{"compound": "chalcopyrite BeSnP2", "method": "GGA-PBEsol", "lowest q = 0 optical phonon frequency ν_opt (minus sign if imaginary) [1/cm]": 98.15, "mean coefficient of linear thermal expansion at room temperature [ppm/K]": 4.452, "Gruneisen gamma at room temperature": 0.602, "isobaric heat capacity Cp at room temperature [J/(mol K)]": 81.68, "S(298.15 K) [J/(mol K)]": 92.40}
{"compound": "PtCoO2", "space_group": "R-3m", "method": "r²SCAN", "lowest q = 0 optical phonon frequency ν_opt (minus sign if imaginary) [1/cm]": 162.9, "mean coefficient of linear thermal expansion at room temperature [ppm/K]": 5.267, "α⊥c(300 K) [ppm/K]": 6.208, "CTE ∥ c at room temperature [ppm/K]": 3.384, "Gruneisen gamma at room temperature": 1.438, "isobaric heat capacity Cp at room temperature [J/(mol K)]": 70.48}
{"compound": "HfTa3CN3", "space_group": "Pm-3m", "method": "GGA-PBEsol", "lowest q = 0 optical phonon frequency ν_opt (minus sign if imaginary) [1/cm]": 106.7, "mean coefficient of linear thermal expansion at room temperature [ppm/K]": 7.904, "Gruneisen gamma at room temperature": 2.661, "isobaric heat capacity Cp at room temperature [J/(mol K)]": 160.16, "S(298.15 K) [J/(mol K)]": 202.24}
{"compound": "ZrSnO4", "space_group": "P21/c", "method": "r²SCAN", "lowest q = 0 optical phonon frequency ν_opt (minus sign if imaginary) [1/cm]": 98.93, "mean coefficient of linear thermal expansion at room temperature [ppm/K]": 2.771, "Gruneisen gamma at room temperature": 0.686, "isobaric heat capacity Cp at room temperature [J/(mol K)]": 113.88, "S(298.15 K) [J/(mol K)]": 109.68}